Q: What does r²SCAN+rVV10 give for Cs2GeICl3 in Pnma?
A: The volume of the unit cell is 1041 Å³, the number of formula units Z is 4 and the volume per atom is 37.18 Å³.

Q: What does DFT-LDA give for Pt2B in P63/mmc?
A: The cell volume is 73.86 Å³, the number of atoms in the cell is 6 and the volume per atom is 12.31 Å³.

Q: What does DFT (r2SCAN) give for Ti2CrPd in P4/mmm?
A: The unit cell volume is 58.80 Å³ and the number of formula units Z is 1.

Task: estimate the DFT-LDA result for TaPt3 in Fmmm.
Answer: volume of the conventional unit cell 243.0 Å³ and number of atoms in the cell 16

Task: estimate the DFT (r2SCAN) result for CsRuS2 in C2/c.
Answer: cell volume 470.1 Å³ and number of formula units Z 4

Task: estimate the DFT (r2SCAN) result for CoV(BO3)2 in R-3.
Answer: cell volume (hexagonal axes, 30 atoms) 264.9 Å³

Task: estimate the rev-vdW-DF2 result for MgGaAl in I4mm.
Answer: volume of the unit cell 111.4 Å³, number of formula units Z 2 and volume per atom 18.57 Å³

Task: estimate the r²SCAN+SOC result for Ti4VMo3C4 in R3m.
Answer: conventional cell volume (hexagonal axes, 36 atoms) 449.5 Å³

Q: What does DFT (PBEsol) give for Hf6CN5 in C2/m?
A: The volume of the unit cell is 276.5 Å³ and the number of formula units Z is 2.

Q: What does DFT (PBE) give for TaNb2C3 in Immm?
A: The volume of the unit cell (Z = 2) is 135.0 Å³ and the volume per atom is 11.25 Å³.

Task: estimate the DFT (PBE) result for Ga4GeS8 in C2/m (remark: doubtful).
Answer: volume of the unit cell 611.1 Å³ and number of atoms in the cell 26

Q: What does r²SCAN+rVV10 give for RbBC4N4 in I41/a?
A: The unit cell volume is 797.6 Å³ and the number of formula units Z is 4.

Q: What does MACE-MPA-0 (machine-learned potential) give for VSi4C4Sn in Imm2?
A: The unit cell volume (20 atoms) is 259.0 Å³.

Task: estimate the PET-OMat-S+D3(BJ) (machine-learned potential) result for 2H-SiC.
Answer: conventional cell volume 41.10 Å³ and number of atoms in the cell 4

Task: estimate the DFT (r2SCAN) result for LaYNi4 in F-43m.
Answer: unit cell volume (24 atoms) 375.8 Å³

Q: What does MACE-MPA-0 (machine-learned potential) give for K2Li2PtO4 in C2/m?
A: The unit cell volume (Z = 2) is 228.7 Å³.